Simulation summary

| compound | symmetry | functional | electron effective mass along b [m₀] |
|---|---|---|---|
| K$_{2}$Zn$_{2}$CrSe$_{4}$ | C2/m | r2SCAN+rVV10 | 0.56 |